Computed values

Crystal; Symmetry; System; Functional; Result
rhombohedral potassium hexafluoroiridate(V) (KIrF6); R-3, #148; (02-21) facet, terminated by F over half a plane of K and F; DFT-r2SCAN; "filled surface states above valence top 0.33 eV; tensile surface stress averaged over directions 0.1 N/m"
KH; Fm-3m; (210) surface, ending in KH over KH; DFT-r2SCAN; "filled surface states above valence top 0.16 eV; tensile surface stress averaged over directions 0.1 N/m"
monoclinic Mn3Ca2O8(1 1 0) slab; C2/m, #12; terminated by O over O and Ca; r2SCAN+U; "filled surface states above valence top 0.43 eV; empty surface states below conduction bottom 0.24 eV; tensile surface stress averaged over directions 1.2 N/m"
Al4TiO8; C2/m; (71-1) surface, ending in Al4TiO8 over Al4TiO8; DFT-r2SCAN; "filled surface states above valence top 1.01 eV; tensile surface stress averaged over directions -1.7 N/m"
Re3S4Br; P21/c; (011) surface, ending in Br over S; DFT-r2SCAN; "filled surface states above valence top 0.34 eV; empty surface states below conduction bottom 0.71 eV; tensile surface stress averaged over directions 0.1 N/m"
Y3Ga5O12; Ia-3d; (110) surface, ending in half a plane of Ga over O; DFT-r2SCAN; "filled surface states above valence top 1.19 eV; empty surface states below conduction bottom 0.42 eV; tensile surface stress averaged over directions 0.0 N/m"
tetragonal selenious anhydride (SeO2); P4_2/mbc, #135; (1 1 0) facet, terminated by half a plane of O over half a plane of Se, half a plane of O, half a plane of Se, 2 O, half a plane of O and Se; r2SCAN+rVV10; "filled surface states above valence top 0.22 eV; tensile surface stress averaged over directions -0.2 N/m"
triclinic SrZnNiP2O8(0 0 1) slab; P-1, #2; terminated by Sr over O; r2SCAN+U; "filled surface states above valence top 0.10 eV; empty surface states below conduction bottom 0.20 eV; tensile surface stress averaged over directions 0.2 N/m"
anatase titanium(IV) oxide(1 0 0) slab; -; terminated by TiO2 over TiO2; DFT-r2SCAN; "filled surface states above valence top 0.22 eV; tensile surface stress averaged over directions 2.2 N/m"
monoclinic Cs3NpO4(OH)2·3H2O(1 1 -1) slab; C2/c, #15; terminated by H over 2 Cs, CsO2, O, OH, 2 H, O3H, H, H and O2H; DFT-r2SCAN; "filled surface states above valence top 0.10 eV; tensile surface stress averaged over directions 0.3 N/m"
Ba7In2Se6F8; C2/m; (100) surface, ending in Se over Se, BaIn, Ba, F, F and Se; DFT-r2SCAN; "filled surface states above valence top 0.95 eV; tensile surface stress averaged over directions 0.8 N/m"
monoclinic SrSnP2O8(2 0 -1) slab; C2/c, #15; terminated by half a plane of Sr over O; DFT-r2SCAN; "filled surface states above valence top 0.40 eV; empty surface states below conduction bottom 0.98 eV; tensile surface stress averaged over directions 0.9 N/m"
K2SnCl6; P21/c; (010) surface, ending in Cl over Cl; r2SCAN+rVV10; "filled surface states above valence top 0.19 eV; tensile surface stress averaged over directions -0.1 N/m"
Ca2FeN2; C2/m; (001) surface, ending in Ca over N; DFT-r2SCAN; "filled surface states above valence top 0.17 eV; empty surface states below conduction bottom 0.24 eV; tensile surface stress averaged over directions 1.5 N/m"
Sr2FeNbO6; Fm-3m; (110) surface, ending in half a plane of O over Sr2FeNbO2; r2SCAN+U; "filled surface states above valence top 0.52 eV; tensile surface stress averaged over directions 0.2 N/m"
double perovskite barium zinc tungstate(1 1 0) slab; -; terminated by 2 O over Ba2ZnWO2; DFT-r2SCAN; "filled surface states above valence top 0.48 eV; tensile surface stress averaged over directions 0.6 N/m"